Formula & Symmetry & Method & Result \\
\hline
tantalum tetrachloride & C2/m & rVV10 & conventional cell volume (20 atoms) 488.2 Å³ \\
TlSr6Ag3Te14 & P63/mcm & r2SCAN+rVV10 & cell volume V 1539 Å³; number of atoms in the cell 48 \\
Cs2Cd3Te4 & Ibam & DFT-r2SCAN & unit cell volume 1420 Å³; number of atoms in the cell 36 \\
manganese(III) chloride & R-3 & r2SCAN+U & cell volume V (hexagonal axes) 533.5 Å³; number of formula units Z 6 \\
Ta2MoN3 & P-6m2 & DFT-PBEsol & conventional cell volume (6 atoms) 62.56 Å³ \\
Rb2ErCl5 & Pnma & r2SCAN+rVV10 & unit cell volume (Z = 4) 964.5 Å³ \\
BaRu2AsP & I4mm & rSCAN & conventional cell volume (10 atoms) 207.7 Å³ \\
InGaPAs & Cm & DFT-PBE & cell volume 400.0 Å³; number of atoms in the cell 16; volume per atom 25.00 Å³ \\
HCdOCl & P63mc & DFT (LDA) & unit cell volume 113.4 Å³; number of atoms in the cell 8 \\
GeSi2 & P-3m1 & GFN1-xTB (tight binding) & unit cell volume (Z = 4) 272.4 Å³ \\
ZnAl2B6 & P6/mmm & PET-OMat-S (machine-learned potential) & cell volume (9 atoms) 78.47 Å³; volume per atom 8.719 Å³ \\
2H-tungsten disulfide & P63/mmc & r2SCAN+rVV10 & cell volume V (Z = 2) 108.7 Å³ \\
MoRu5Ga4 & P4/mmm & DFT-r2SCAN & cell volume 137.2 Å³; number of formula units Z 1 \\
TiGeO4 & Pnc2 & PET-MAD-S 1.6 (machine-learned potential) & cell volume 116.1 Å³; number of formula units Z 2 \\
TiMo2TaO8 & P-6m2 & r2SCAN+rVV10 & volume of the conventional unit cell (12 atoms) 137.7 Å³; volume per atom 11.47 Å³ \\
PZT 50/50 & P4mm & DFT-PBEsol & volume of the conventional unit cell 133.8 Å³; number of atoms in the cell 10 \\